Nb$_{2}$WAl (space group Fm$\bar{3}$m, cubic); PET-OMAD-S (machine-learned potential); unit cell volume: 264.2 Å³; number of formula units Z: 4
Nb$_{5}$Au$_{7}$ (space group P3m1, trigonal); r2SCAN meta-GGA; unit cell volume: 207.7 Å³; number of atoms in the cell: 12
W$_{3}$VSe$_{5}$Te$_{3}$ (space group Pm, monoclinic); r2SCAN+D3(BJ); unit cell volume: 268.3 Å³; number of atoms in the cell: 12
Fe$_{2}$PdNiB$_{2}$ (space group Cm, monoclinic); PET-OMat-S (machine-learned potential); unit cell volume (Z = 4): 235.2 Å³; volume per atom: 9.798 Å³
MoSCl$_{3}$ (space group C2/c, monoclinic); DFT (PBE); unit cell volume: 1145 Å³; number of formula units Z: 8
CuTe2Cl (space group P21/c); r2SCAN meta-GGA; unit cell volume: 459.5 Å³; number of atoms in the cell: 16
In$_{2}$AlN$_{3}$ (space group I4/mmm, tetragonal); DFT (PBEsol); unit cell volume: 135.9 Å³; number of formula units Z: 2
Si4C4HF (space group P3m1); r2SCAN meta-GGA; unit cell volume: 105.1 Å³; number of formula units Z: 1